DFT results

[DFT (PBEsol)] HfTiTe3 in P2_1/m, no. 11: unit cell volume (Z = 2) = 250.7 Å³
[hybrid DFT (HSE06)] BiInO3 in Pna21: unit cell volume (Z = 4) = 283.5 Å³, volume per atom = 14.17 Å³
[DFT (r2SCAN)] Ca3Cd8 in Im-3m, no. 229: unit cell volume = 1119 Å³, number of formula units Z = 4, volume per atom = 25.44 Å³
[DFT (PBE)] Pb2(BF4)F3 in Fdd2, no. 43: unit cell volume (80 atoms) = 1514 Å³
[EAM (force field)] CoCuAl3 in P3m1, no. 156: unit cell volume (Z = 1) = 78.70 Å³
[DFT (PBEsol)] Ga5N4Sb in Cm, no. 8: unit cell volume = 276.4 Å³, number of formula units Z = 2, volume per atom = 13.82 Å³
[HISS] Y4SeTe5 in C2/m, no. 12: unit cell volume = 678.9 Å³, number of formula units Z = 2
[DFT (r2SCAN)] Li10Ca2O7 in P-3m1, no. 164: unit cell volume (19 atoms) = 175.9 Å³
[DFT (PBEsol)] Al6N2PAs3 in P3m1: unit cell volume = 215.2 Å³, number of formula units Z = 1
[DFT (r2SCAN)] Mn2Pd9Al in P4/mmm, no. 123: unit cell volume = 176.5 Å³, number of atoms in the cell = 12, volume per atom = 14.71 Å³
[DFT (r2SCAN)] CsTi2W5Si14N28 in Pm, no. 6: unit cell volume = 660.0 Å³, number of atoms in the cell = 50, volume per atom = 13.20 Å³
[DFT (r2SCAN)] ReNi4Pd2Zn in P-4m2: unit cell volume (8 atoms) = 99.14 Å³, volume per atom = 12.39 Å³
[r²SCAN+rVV10] BiSbTe3 in P2/m: unit cell volume = 340.0 Å³, number of atoms in the cell = 10
[DFT (PBE)] Sc6Co2In in Immm, no. 71: unit cell volume (Z = 4) = 734.0 Å³, volume per atom = 20.39 Å³
[PET-OMat-S (machine-learned potential)] chalcopyrite silver aluminum ditelluride: unit cell volume (Z = 4) = 503.5 Å³, volume per atom = 31.47 Å³
[SevenNet-l3i5+D3(BJ) (machine-learned potential)] Li9BiSb2 in Immm, no. 71: unit cell volume = 402.8 Å³, number of atoms in the cell = 24, volume per atom = 16.78 Å³
[DFT (PBEsol)] LaAu2Sn2 in P2_1/m, no. 11: unit cell volume = 238.6 Å³, number of atoms in the cell = 10
[vdW-DF-cx] SrSnS2 in Pc, no. 7: unit cell volume = 209.0 Å³, number of atoms in the cell = 8, volume per atom = 26.12 Å³
[SevenNet-0 (machine-learned potential)] UAuSb2 in P4/nmm, no. 129: unit cell volume = 191.2 Å³, number of atoms in the cell = 8
[hybrid DFT (HSE06)] Ru3Al2Si in P4/mmm, no. 123: unit cell volume (6 atoms) = 76.53 Å³, volume per atom = 12.76 Å³
[DFT (PBEsol)] LiCaBi in F-43m, no. 216: unit cell volume = 367.6 Å³, number of formula units Z = 4
[r²SCAN+U] CrSnO4 in I-4m2, no. 119: unit cell volume (Z = 2) = 145.3 Å³
[r²SCAN+rVV10] Be2(NH3)B2N2F4 in R3, no. 146: unit cell volume (hexagonal axes, 84 atoms) = 858.5 Å³
[DFT (PBEsol)] Na4HgP2 in R-3m: unit cell volume (hexagonal axes) = 543.2 Å³, number of formula units Z = 3, volume per atom = 25.87 Å³